Simulation summary

- CrIr$_5$ [P4/mmm, #123], $\mathrm{Ru_{Ir}}$ (site 2 of 3), substitution level 1/45: r2SCAN+rVV10 substitutional energy -0.10 eV
- Cs$_2$Li$_2$ZrSe$_4$ [C222, #21], $\mathrm{S_{Se}}$, substitution level 1/16: HSE06 substitutional energy -0.16 eV
- MgCd2Se3 [P1], Cl substituting for Se (site 1 of 6), 1 in 12: SevenNet-0+D3(BJ) (machine-learned potential) substitutional energy -0.73 eV
- Cd3HgTe4 [I-42m], Al substituting for Cd (site 2 of 2), 1 in 15: r2SCAN+D3(BJ)-ATM (remark: doubtful) substitutional energy 0.73 eV
- VW$_2$B$_2$ [P4/mbm, #127], $\mathrm{Sn_{V}}$, substitution level 1/6: HSE06 substitutional energy 4.88 eV
- CaCo$_2$SiGe [I4mm, #107], $\mathrm{As_{Si}}$, substitution level 1/5: r2SCAN substitutional energy -0.18 eV
- Ti$_4$GeN$_2$ [Cmcm, #63], $\mathrm{Pb_{Ti}}$ (14-fold site), substitution level 1/24: r2SCAN+SOC (remark: doubtful: it includes the strain energy of another functional's geometry) substitutional energy 5.22 eV
- In$_2$AlBP$_4$ [Amm2, #38], $\mathrm{Pb_{Al}}$, substitution level 1/4: r2SCAN+SOC (remark: doubtful) substitutional energy 2.63 eV